SnGe (Pmna), +2% uniaxial deformation along [010] by HSEsol -> frequency of the lowest Γ-point optical mode (negative values denote imaginary frequencies) 38.59 cm⁻¹